DFT results

Compound  Space group  Method  Result
Pb2SnSe2Te  No. 71  LDA  unit-cell volume 337.9 Å³; number of atoms in the cell 12
cassiterite (SnO2)  -  r2SCAN+D3(BJ)  volume of the unit cell (Z = 2) 72.39 Å³; volume per atom 12.06 Å³
Sr5Bi3O  No. 140  r2SCAN+rVV10  unit cell volume (36 atoms) 1191 Å³; volume per atom 33.07 Å³
Mg4S2SeTe  P4mm  PBEsol  unit-cell volume 163.6 Å³; number of formula units Z 1; volume per atom 20.45 Å³
MoRu2Ni  No. 187  SevenNet-l3i5 (machine-learned potential)  volume of the unit cell 54.91 Å³; number of formula units Z 1; volume per atom 13.73 Å³
Ag2CdSnS4  Ama2  r2SCAN  conventional cell volume 787.3 Å³; number of atoms in the cell 32
Chevrel-type CdMo6S8  -  r2SCAN  cell volume (hexagonal axes) 832.5 Å³; number of atoms in the cell 45; volume per atom 18.50 Å³
CaEu2H6  No. 189  r2SCAN+rVV10  unit-cell volume (Z = 2) 226.4 Å³
D022-TiGa3  -  PBEsol  cell volume V 121.7 Å³; number of formula units Z 2
SrGaThTaN3  No. 63  r2SCAN  cell volume V (28 atoms) 476.0 Å³
Tl2VO3  No. 11  r2SCAN+U  volume of the unit cell (Z = 2) 215.5 Å³
SiPt  No. 51  LDA  unit cell volume (Z = 2) 56.68 Å³